Computed values

## Ti$_3$CrO in Pm$\bar{3}$m, No. 221, j: 0.55, double counting: fixed, bands: pbesol, kelvin: 600
PBEsol+DMFT at 600 K with J = 0.55 eV and a fixed double counting, paramagnetic results
E$_g$ (DMFT, paramagnetic): 0.0 eV
mass enhancement m*/m from DFT+DMFT: 1.84
γ$_{DMFT}$ per f.u.: 33.2 mJ/(mol K²)
largest long-time local moment (z component, paramagnetic DMFT): 1.46 μ_B
max. local √⟨m_z²⟩ (DMFT): 2.51 μ_B

## C15 HfW$_2$ in Fd$\bar{3}$m, No. 227
PBEsol+DMFT at 600 K with a fixed double counting, paramagnetic results
E$_g$ (DMFT, paramagnetic): 0.0 eV
mass enhancement m*/m from DFT+DMFT: 1.05
γ$_{DMFT}$ per f.u.: 3.0 mJ/(mol K²)
instantaneous local moment from dynamical mean-field theory: 1.726 μ_B
long-time local moment from DMFT: 0.00 μ_B

## Sc$_3$NbFe$_6$Al$_2$ in Cm, No. 8, double counting: fixed, bands: pbesol, kelvin: 600
PBEsol+DMFT at 600 K with a fixed double counting, paramagnetic results
E$_g$ (DMFT, paramagnetic): 0.0 eV
mass enhancement m*/m from DFT+DMFT: 2.20
γ$_{DMFT}$ per f.u.: 134.8 mJ/(mol K²)
largest long-time local moment (z component, paramagnetic DMFT): 0.90 μ_B
max. local √⟨m_z²⟩ (DMFT): 1.95 μ_B

## NiScGa$_2$S$_5$ in P3m1, No. 156, double counting: fixed, bands: pbesol, kelvin: 600
PBEsol+DMFT at 600 K with a fixed double counting, paramagnetic results
E$_g$ (DMFT, paramagnetic): 0.0 eV
mass enhancement m*/m from DFT+DMFT: 3.05
γ$_{DMFT}$ per f.u.: 18.0 mJ/(mol K²)
largest long-time local moment (z component, paramagnetic DMFT): 0.56 μ_B
max. local √⟨m_z²⟩ (DMFT): 1.05 μ_B

## Fe3Ge in Pm-3m
r2SCAN+DMFT at 600 K with a fixed double counting, paramagnetic results
E$_g$ (DMFT, paramagnetic): 0.0 eV
max. local √⟨m_z²⟩ (DMFT): 2.27 μ_B
largest long-time local moment (z component, paramagnetic DMFT): 1.67 μ_B

## Na4CuHgO3 in P4/mmm, double counting: following, bands: pbesol, kelvin: 600
PBEsol+DMFT at 600 K, paramagnetic results
E$_g$ (DMFT, paramagnetic): 0.0 eV
mass enhancement m*/m from DFT+DMFT: 1.01
γ$_{DMFT}$ per f.u.: 6.4 mJ/(mol K²)
largest long-time local moment (z component, paramagnetic DMFT): 0.03 μ_B
max. local √⟨m_z²⟩ (DMFT): 0.54 μ_B

## La$_2$Pd$_3$Pb$_5$ in Cmc2$_1$, No. 36
PBEsol+DMFT at 600 K with a fixed double counting, paramagnetic results
E$_g$ (DMFT, paramagnetic): 0.0 eV
mass enhancement m*/m from DFT+DMFT: 1.00
γ$_{DMFT}$ per f.u.: 15.4 mJ/(mol K²)
max. local √⟨m_z²⟩ (DMFT): 0.71 μ_B
largest long-time local moment (z component, paramagnetic DMFT): 0.00 μ_B

## NiPd$_6$Te in Fm$\bar{3}$m, No. 225, double counting: fixed, bands: pbesol, kelvin: 600
PBEsol+DMFT at 600 K with a fixed double counting, paramagnetic results
E$_g$ (DMFT, paramagnetic): 0.0 eV
largest long-time local moment (z component, paramagnetic DMFT): 0.80 μ_B
max. local √⟨m_z²⟩ (DMFT): 1.05 μ_B

## Ti$_4$MoCo in Cmmm, No. 65
r2SCAN+DMFT at 600 K with a fixed double counting, paramagnetic results
E$_g$ (DMFT, paramagnetic): 0.0 eV
mass enhancement m*/m from DFT+DMFT: 1.19
γ$_{DMFT}$ per f.u.: 26.8 mJ/(mol K²)
max. local √⟨m_z²⟩ (DMFT): 1.66 μ_B
largest long-time local moment (z component, paramagnetic DMFT): 0.19 μ_B

## YFeC in P4$_2$/mmc, No. 131, double counting: fixed, bands: pbesol, kelvin: 600
PBEsol+DMFT at 600 K with a fixed double counting, paramagnetic results
E$_g$ (DMFT, paramagnetic): 0.0 eV
mass enhancement m*/m from DFT+DMFT: 3.80
γ$_{DMFT}$ per f.u.: 31.3 mJ/(mol K²)
largest long-time local moment (z component, paramagnetic DMFT): 1.50 μ_B
max. local √⟨m_z²⟩ (DMFT): 2.14 μ_B

## Mg$_6$HgMnO$_8$ in P4/mmm, No. 123, double counting: following, kelvin: 600
PBEsol+DMFT at 600 K, paramagnetic results
E$_g$ (DMFT, paramagnetic): 1.0 eV
largest long-time local moment (z component, paramagnetic DMFT): 4.80 μ_B
max. local √⟨m_z²⟩ (DMFT): 4.82 μ_B

## V5FeNi2 in P-4m2, double counting: fixed, bands: pbesol, kelvin: 600
PBEsol+DMFT at 600 K with a fixed double counting, paramagnetic results
E$_g$ (DMFT, paramagnetic): 0.0 eV
mass enhancement m*/m from DFT+DMFT: 1.45
γ$_{DMFT}$ per f.u.: 47.6 mJ/(mol K²)
largest long-time local moment (z component, paramagnetic DMFT): 0.56 μ_B
max. local √⟨m_z²⟩ (DMFT): 1.92 μ_B

## BaV$_8$O$_{16}$ in P$\bar{1}$, No. 2, double counting: fixed, bands: pbesol, kelvin: 600
PBEsol+DMFT at 600 K with a fixed double counting, paramagnetic results
E$_g$ (DMFT, paramagnetic): 0.0 eV
largest long-time local moment (z component, paramagnetic DMFT): 1.71 μ_B
max. local √⟨m_z²⟩ (DMFT): 2.04 μ_B

## LuCoC in P2$_1$/c, No. 14
PBEsol+DMFT at 600 K with a fixed double counting, paramagnetic results
E$_g$ (DMFT, paramagnetic): 0.0 eV
mass enhancement m*/m from DFT+DMFT: 1.20
γ$_{DMFT}$ per f.u.: 5.4 mJ/(mol K²)
max. local √⟨m_z²⟩ (DMFT): 1.43 μ_B
largest long-time local moment (z component, paramagnetic DMFT): 0.10 μ_B

## L12 Fe3Ga in Pm-3m, double counting: fixed, kelvin: 600
r2SCAN+DMFT at 600 K with a fixed double counting, paramagnetic results
E$_g$ (DMFT, paramagnetic): 0.0 eV
largest long-time local moment (z component, paramagnetic DMFT): 1.70 μ_B
max. local √⟨m_z²⟩ (DMFT): 2.28 μ_B

## inverse Heusler Fe$_2$NiSi
r2SCAN+DMFT at 600 K with a fixed double counting, paramagnetic results
E$_g$ (DMFT, paramagnetic): 0.0 eV